r²SCAN-L run on In2AlSb3 in I4/mmm finished: volume of the conventional unit cell (Z = 2) = 321.8 Å³, volume per atom = 26.81 Å³
DFT (LDA) run on Ga2Al2SbAs3 in Pm finished: volume of the conventional unit cell = 189.4 Å³, number of formula units Z = 1, volume per atom = 23.67 Å³
DFT-r2SCAN run on Cs2InScBr6 in Fm-3m finished: volume of the conventional unit cell (40 atoms) = 1539 Å³
r²SCAN+D3(BJ)-ATM run on WVS3Se in P3m1 finished: volume of the conventional unit cell = 111.0 Å³, number of formula units Z = 1
DFT-r2SCAN run on NaNdO2 in I41/amd finished: volume of the conventional unit cell (Z = 4) = 246.4 Å³, volume per atom = 15.40 Å³
DFT (LDA) run on Re2SSeTe2 in P3m1 finished: volume of the conventional unit cell = 120.6 Å³, number of formula units Z = 1
DFT-PBEsol run on Cd3Sn2Se3TeS in Cm finished: volume of the conventional unit cell (Z = 2) = 584.8 Å³
N12 run on Al4P2AsSb in Amm2 finished: volume of the conventional unit cell = 357.6 Å³, number of formula units Z = 2
PBEsol+D3 run on A-type lanthanum(III) oxide finished: volume of the conventional unit cell (Z = 1) = 78.80 Å³, volume per atom = 15.76 Å³
DFT (LDA) run on BaIn2 in Imma finished: volume of the conventional unit cell (12 atoms) = 361.6 Å³
DFT-PBEsol run on MAX-phase Mo2GaC finished: volume of the conventional unit cell = 104.1 Å³, number of atoms in the cell = 8, volume per atom = 13.01 Å³
DFT-r2SCAN run on Ti3Ta2N6 in C2/m finished: volume of the conventional unit cell = 231.4 Å³, number of atoms in the cell = 22, volume per atom = 10.52 Å³
DFT-r2SCAN run on MgV2Rh3 in P4/mmm finished: volume of the conventional unit cell = 83.86 Å³, number of atoms in the cell = 6
DFT-r2SCAN run on BaAg4Zn in P-6m2 finished: volume of the conventional unit cell (6 atoms) = 133.1 Å³, volume per atom = 22.18 Å³
MACE-MPA-0 (machine-learned potential) run on Y2Ru3Cu in R-3m finished: volume of the conventional unit cell (hexagonal axes, 18 atoms) = 319.6 Å³
MACE-MPA-0+D3(BJ) (machine-learned potential) run on Hf4ZrTi3S16 in P-3m1 finished: volume of the conventional unit cell = 498.4 Å³, number of formula units Z = 1
SevenNet-l3i5 (machine-learned potential) run on La6GaFeO2 in Fm-3m (remark: not the ground state) finished: volume of the conventional unit cell (Z = 4) = 1031 Å³
DFT-PBE run on PbCaCu2Se4 in P4/mmm finished: volume of the conventional unit cell = 192.3 Å³, number of atoms in the cell = 8, volume per atom = 24.04 Å³
optB86b-vdW run on anti-CdCl2-type yttrium hypocarbide finished: volume of the conventional unit cell (hexagonal axes, 9 atoms) = 202.4 Å³
PET-OMat-S (machine-learned potential) run on GaAl2N3 in C222 finished: volume of the conventional unit cell (24 atoms) = 264.3 Å³, volume per atom = 11.01 Å³
optB86b-vdW run on L12 PdCu3 in Pm-3m finished: volume of the conventional unit cell = 50.20 Å³, number of formula units Z = 1
DFT-r2SCAN run on Sn3C3Pb2 in R3m finished: volume of the conventional unit cell (hexagonal axes) = 527.6 Å³, number of atoms in the cell = 24
r²SCAN+rVV10 run on Tl2ReO3F3 in P3m1 finished: volume of the conventional unit cell (Z = 1) = 141.7 Å³, volume per atom = 15.74 Å³
DFT-r2SCAN run on MnGa3Nb11WO36 in P1 finished: volume of the conventional unit cell (Z = 1) = 629.2 Å³
DFT-r2SCAN run on CsLi2Ba2MgF9 in P63/mmc finished: volume of the conventional unit cell (Z = 2) = 408.3 Å³, volume per atom = 13.61 Å³
DFT-r2SCAN run on silver(III) fluoride (AgF3) in R-3c finished: volume of the conventional unit cell (hexagonal axes, 24 atoms) = 364.3 Å³, volume per atom = 15.18 Å³
PET-OMAD-S (machine-learned potential) run on zinc-blende GaP in F-43m finished: volume of the conventional unit cell = 160.8 Å³, number of formula units Z = 4
HISS run on AlB2-type ZrB2 in P6/mmm finished: volume of the conventional unit cell (Z = 1) = 30.26 Å³
DFT-PBEsol run on Cu3Al in Immm finished: volume of the conventional unit cell = 95.91 Å³, number of atoms in the cell = 8
PET-MAD-S 1.6 (machine-learned potential) run on SrPd2As2 in I4/mmm finished: volume of the conventional unit cell = 198.7 Å³, number of atoms in the cell = 10
PET-OMAD-S (machine-learned potential) run on HfGeN2 in P4/mmm finished: volume of the conventional unit cell = 45.82 Å³, number of formula units Z = 1
DFT-r2SCAN run on Al2O3 in Pbcn finished: volume of the conventional unit cell (Z = 4) = 166.2 Å³